Crystal & Space group & System & Theory & Result \\
\hline
Sc$_{3}$Zr$_{2}$Sb$_{3}$ & P6$_{3}$/mcm & - & r2SCAN meta-GGA & rigidity modulus 50.3 GPa; Young's modulus E 128 GPa; Poisson's ratio (μ) 0.27; mass density 6.20 g/cc; inverse volume compressibility 93.3 GPa; universal anisotropy 0.20 \\
Cs$_{3}$TaF$_{8}$ & P6$_{3}$mc & - & r2SCAN shifted to the HSE06 gap & photon energy hν at the 1 per micron onset of direct absorption 6.35 eV; computed absorption onset energy minus bandgap 0.15 eV; photon energy hν at the 10 per micron onset of direct absorption 8.61 eV; direct contribution to the absorption coefficient at 589 nm 0.00 per μm; η$_{max}$ of an ideal 0.5 μm thick solar cell (direct transitions only) 0.0 % \\
SrNiAl4Si2 & R-3m & - & r2SCAN meta-GGA & cell volume per atom 19.6 A^3/atom \\
Zr$_{8}$O$_{3}$N & C2/m & - & r2SCAN meta-GGA & optical dielectric constant (real part, 633 nm) 1.5; imaginary part of the dielectric constant at a wavelength of 633 nm 17 \\
K$_{8}$CaTe$_{6}$ & I-42m & - & r2SCAN+rVV10 & absorptive part of the interband relative permittivity at 3 eV 0.09; absorptive part of the interband relative permittivity at 5 eV 6.4 \\
dissakisite-(La) (CaLaMgAl$_{2}$Si$_{3}$O$_{12}$(OH)) & - & at 300 K & r2SCAN meta-GGA & lattice thermal conductivity along the a axis within a single 100 nm grain 2.4 W/(m K); intragranular κ$_{lat}$ along the b axis (grain size 100 nm) 3.3 W/(m K); lattice contribution to the thermal conductivity along c within one grain of size 100 nm 2.1 W/(m K) \\
Bi4Te3Se3 & R3m & - & r2SCAN+rVV10 & Pugh's ductility index (B/G) 1.63; speed of sound (longitudinal) 2.75 km s⁻¹; transverse wave speed c$_{T}$ 1.59 km s⁻¹; average speed of sound 1.77 km s⁻¹; characteristic Debye temperature Θ 166 K; minimum phonon thermal conductivity 0.33 W/(m K) \\
Na3MnCr3O8 & R-3m & - & r2SCAN+U & in-plane electron effective mass m*$_{ab}$ 1.7 m_0; electron effective mass along c 3.3 m_0 \\